DFT results

tetragonal Al2Zn4Mg (I4/mmm) by DFT-r2SCAN => size of the Zn NMR quadrupolar coupling C_Q 3.35 MHz, highest NQR transition frequency for Zn 0.989 MHz, principal EFG component V_zz at the Al site -1.60 ×10²¹ V/m², η of the EFG at Al 0.00, size of the Al NMR quadrupolar coupling C_Q 5.67 MHz, highest NQR transition frequency for Al 1.70 MHz
TbHS (P-6m2) by DFT-r2SCAN => size of the S NMR quadrupolar coupling C_Q 2.62 MHz, highest NQR transition frequency for S 1.31 MHz
hexagonal Au6PdMg (P-6m2) by DFT-r2SCAN => size of the Pd NMR quadrupolar coupling C_Q 10.3 MHz, highest NQR transition frequency for Pd 3.09 MHz
tetragonal ZnPd3Ca2As4 (P-4m2) by DFT-r2SCAN => size of the Zn NMR quadrupolar coupling C_Q 1.24 MHz, highest NQR transition frequency for Zn 0.371 MHz
tetragonal BiPt5Pd (P4/mmm) by DFT-r2SCAN => size of the Bi NMR quadrupolar coupling C_Q 235 MHz, highest NQR transition frequency for Bi 39.1 MHz
tetragonal AlRu5Zr2B2 (P4/mbm) by DFT-r2SCAN => size of the Al NMR quadrupolar coupling C_Q 3.09 MHz, highest NQR transition frequency for Al 0.926 MHz, principal EFG component V_zz at the B site 0.12 ×10²¹ V/m², η of the EFG at B 0.72, size of the B NMR quadrupolar coupling C_Q 0.115 MHz, highest NQR transition frequency for B 0.062 MHz
tetragonal InPd2BaSi (P4/nmm) by DFT-r2SCAN => size of the In NMR quadrupolar coupling C_Q 76.8 MHz, highest NQR transition frequency for In 12.8 MHz, principal EFG component V_zz at the Si site -1.24 ×10²¹ V/m², η of the EFG at Si 0.00
MgGaO(BO3) (Pnma) by DFT-r2SCAN => size of the Ga NMR quadrupolar coupling C_Q 20.1 MHz, highest NQR transition frequency for Ga 10.3 MHz, principal EFG component V_zz at the B site 2.83 ×10²¹ V/m², η of the EFG at B 0.34, size of the B NMR quadrupolar coupling C_Q 2.78 MHz, highest NQR transition frequency for B 1.41 MHz